Computed values

[HSE06] LaCuAl3 [Fmm2]: calculated E_gap = 0.00 eV